{"compound": "AgLaPd4", "space_group": "F-43m, cubic", "method": "r2SCAN", "volume of the unit cell [Å³]": 441.3, "number of atoms in the cell": 24}
{"compound": "HfMnPtRh", "space_group": "F-43m, cubic", "method": "PET-OMat-S (machine-learned potential)", "unit cell volume [Å³]": 261.4, "number of atoms in the cell": 16}
{"compound": "zinc-blende GeSi", "method": "PET-OMAD-S (machine-learned potential)", "unit cell volume [Å³]": 169.6, "number of formula units Z": 4}
{"compound": "MgNiPdSi2Sr", "space_group": "P2/m, monoclinic", "method": "PBEsol", "volume of the conventional unit cell [Å³]": 217.1, "number of formula units Z": 2, "volume per atom [Å³]": 18.09}
{"compound": "As2ErNi4", "space_group": "P42/mnm, tetragonal", "method": "r2SCAN", "unit cell volume [Å³]": 191.4, "number of formula units Z": 2}
{"compound": "Co2GeNb2Si", "space_group": "Pmc21, orthorhombic", "method": "MACE-MPA-0 (machine-learned potential)", "cell volume V (12 atoms) [Å³]": 166.5}
{"compound": "ClInLiP", "space_group": "R3m, rhombohedral", "method": "PBE+D3(BJ)", "cell volume V (hexagonal axes, 12 atoms) [Å³]": 267.0, "volume per atom [Å³]": 22.25}
{"compound": "Cu2S", "space_group": "C2/m", "method": "rVV10", "volume of the conventional unit cell [Å³]": 185.2, "number of atoms in the cell": 12}